Compound  Symmetry  Theory  Remark  Energy of mixing from NaBr and NaCl in the Fm-3m structure [meV/atom]
ordered NaBr₀.₂₅Cl₀.₇₅  Pm-3m  SCAN  doubtful: it includes the strain energy of another functional's geometry  10.51